Calculated properties

| Compound | Space group | System | Theory | Remark | Result |
|---|---|---|---|---|---|
| Cs5SiAs3 | Pnma | - | r2SCAN+rVV10 | - | mh* along b 1.6 m_0; effective mass of holes in the a direction 5.0 m_0; hole effective mass along the c axis 7.2 m_0 |
| Sc3PdAuIn3 | P-6, No. 174 | - | r2SCAN meta-GGA | - | imaginary part of the interband dielectric function at 0.5 eV 51; imaginary part of the interband dielectric function at 0.75 eV 45; imaginary part of the interband dielectric function at 1 eV 41; imaginary part of the interband dielectric function at 1.25 eV 35; imaginary part of the interband dielectric function at 1.5 eV 27; imaginary part of the interband dielectric function at 2 eV 17 |
| LaRu3B2 | P6/mmm, No. 191 | - | r2SCAN meta-GGA | - | axial thermal expansivity (1/a)(da/dT) at 300 K 9.8 ppm/°C; axial thermal expansivity (1/b)(db/dT) at 300 K 9.8 ppm/°C; c-axis CTE at 300 K 7.7 ppm/°C |
| Mg3ZnS4 | P-43m, No. 215 | - | a fit to the RPA's screening (on r2SCAN's bands) | - | inverse screening length 1.22 Å⁻¹ |
| FeCo5In4 | P4/mmm, No. 123 | - | r2SCAN meta-GGA | - | Fe 3d contribution to N(EF) in states per eV per Fe atom 0.085; Co 3d contribution to N(EF) in states per eV per Co atom 0.61; In 5s contribution to N(EF) in states per eV per In atom 0.020; In 5p contribution to N(EF) in states per eV per In atom 0.14 |
| Ba2AgBi3 | Pmm2, No. 25 | - | r2SCAN+rVV10 | - | real part of the dielectric function at 633 nm 7.5; imaginary part of the dielectric function at 633 nm 17 |
| C4H8CdF4MoN2O4 | P3221 | - | r2SCAN+rVV10 | - | band gap pressure coefficient -115 meV/GPa; calculated volume deformation potential of the band gap aV 2.59 eV; calculated derivative of the smallest direct gap with respect to ln V 2.56 eV; bulk modulus of elasticity 22.4 GPa |
| Na2SnGeI6 | R3 | - | r2SCAN meta-GGA | doubtful: this method may have relaxed the cell to another structure than the given one | softest optical mode frequency at q = 0 (negative if unstable) 24.01 cm-1 |
| NaSrP | P-62m | holes | r2SCAN + spin-orbit coupling | - | maximum PF/τ at 300 K with a Seebeck coefficient of at least 100 μV/K in magnitude 4.1 ×10¹⁰ W/(m K² s) |
| Sr2AgZn | Amm2, No. 38 | - | r2SCAN meta-GGA | - | ΔEf -0.2 eV/atom |
| Sc3RhPdPtGa3 | P-6 | - | r2SCAN meta-GGA | - | ΔEf -1.0 eV/atom |
| CaCd2IrO6 | P21/c, No. 14 | - | r2SCAN meta-GGA | - | dNN(Ir–O) 1.90 Å; dNN(Cd–O) 2.24 Å; dNN(Ca–O) 2.25 Å |
| Rb2Ag2GeSe4 | Fddd, No. 70 | - | r2SCAN+rVV10 | - | average Bader charge of Rb 0.81 e; average Bader charge of Ag 0.24 e; average Bader charge of Ge 0.98 e; average Bader charge of Se -0.77 e |
| TiSnO4 | I-4m2, No. 119 | biaxially strained by +3% in the (001) plane | PET-OMAD-S+D3(BJ) (machine-learned potential) | - | atomic volume 13 Å3/atom |
| BSF | Amm2 | - | r2SCAN+D3(BJ) | - | calculated bandgap energy 3.0 eV |
| Zr2TaNb3N2 | Imma, No. 74 | - | r2SCAN meta-GGA | - | ΔEf -0.9 eV/atom |
| bazirite (BaZrSi3O9) | - | mobile holes (h⁺) | HSE06 + spin-orbit coupling | - | Seebeck coefficient S at T = 600 K and doping concentration 1e+18 cm⁻³ 763 μV K⁻¹; Seebeck coefficient S at T = 600 K and doping concentration 1e+19 cm⁻³ 565 μV K⁻¹; Seebeck coefficient S at T = 600 K and doping concentration 1e+20 cm⁻³ 366 μV K⁻¹; Seebeck coefficient S at T = 600 K and doping concentration 1e+21 cm⁻³ 172 μV K⁻¹ |
| Ba4Tl3InBi3As | Cm, No. 8 | - | DFT (PBEsol) | - | electron effective mass m* 0.42 m_0 |
| CuNb2BSe2 | P3m1, No. 156 | - | r2SCAN meta-GGA | - | B0 138 GPa |
| GaAlN2 | R3m, No. 160 | +1% uniaxial strain parallel to [11-20] | PET-OMat-S (machine-learned potential) | - | atomic volume 11 Å3/atom |
| La8ZnGa2 | C2/m, No. 12 | - | r2SCAN meta-GGA | - | C46 0.6 GPa |
| AgAlSnS4 | Imma, No. 74 | - | HSE06 + spin-orbit coupling | - | Seebeck coefficient along a at zero doping and T = 900 K -428 μV K⁻¹; intrinsic Sbb(900 K) -472 μV K⁻¹; c-axis Seebeck coefficient αc (undoped, T = 900 K) -418 μV K⁻¹ |
| RbCuO2 | Cmcm, No. 63 | (110) face, Rb termination above 2 O | r2SCAN meta-GGA | - | filled surface-state position with respect to the VB maximum 0.12 eV; azimuthally averaged tensile surface stress 0.1 N/m |
| KSn(SO4)F | P-1, No. 2 | mobile holes (h⁺) | HSE06 + spin-orbit coupling | - | max. power factor/τ (T = 300 K) 5.8 ×10¹⁰ W/(m K² s); max. power factor/τ (T = 600 K) 15 ×10¹⁰ W/(m K² s); max. power factor/τ (T = 900 K) 22 ×10¹⁰ W/(m K² s) |
| Cs2PSe5 | P-1, No. 2 | mobile holes (h⁺) | r2SCAN + spin-orbit coupling | - | Seebeck coefficient S at T = 300 K and doping concentration 1e+18 cm⁻³ 623 μV K⁻¹; Seebeck coefficient S at T = 300 K and doping concentration 1e+19 cm⁻³ 424 μV K⁻¹; Seebeck coefficient S at T = 300 K and doping concentration 1e+20 cm⁻³ 227 μV K⁻¹; Seebeck coefficient S at T = 300 K and doping concentration 1e+21 cm⁻³ 47 μV K⁻¹ |
| Co6Ni5Ir | Cmmm | - | r2SCAN meta-GGA | - | Ni–Ni nearest-neighbor distance 2.40 Å; Co–Co nearest-neighbor distance 2.44 Å; dNN(Co–Ni) 2.45 Å; dNN(Ni–Ir) 2.51 Å |
| Ag2SiP2 | I-42d | - | r2SCAN meta-GGA | - | magnetization M 0.0 μ_B/atom |
| Mg6NiMnO8 | P4/mmm | - | r2SCAN+U | - | maximum phonon frequency 692 cm-1; highest long-wavelength LO phonon frequency ωLO 681 cm-1; average phonon frequency 369 cm-1; ΘD from the first moment of the phonon DOS 708 K; maximum phonon gap 0 cm-1; ZPE 68.6 meV per atom |
| Sc3CuN | Pm-3m, No. 221 | - | r2SCAN meta-GGA | - | dNN(Sc–N) 2.18 Å; dNN(Sc–Cu) 3.09 Å |
| glassy Al0.35Hf0.24Si0.24Zr0.17O1.589N0.157 | - | - | r2SCAN+rVV10 | a learned potential made the glass; this method failed its lab check; its conductivities tend to be low | thermal conductivity at 100 K from Allen-Feldman theory 0.390 W m⁻¹ K⁻¹; thermal conductivity at 150 K from Allen-Feldman theory 0.566 W m⁻¹ K⁻¹; thermal conductivity at 200 K from Allen-Feldman theory 0.698 W m⁻¹ K⁻¹; thermal conductivity at 250 K from Allen-Feldman theory 0.797 W m⁻¹ K⁻¹; thermal conductivity at 400 K from Allen-Feldman theory 0.967 W m⁻¹ K⁻¹; thermal conductivity at 500 K from Allen-Feldman theory 1.02 W m⁻¹ K⁻¹ |
| Fe3Co | P4/mmm | (001) surface | r2SCAN meta-GGA | - | surface formation energy 2.8 J/m^2 |
| Ga2Te3 | Cc, No. 9 | - | r2SCAN+rVV10 | - | B0 31 GPa |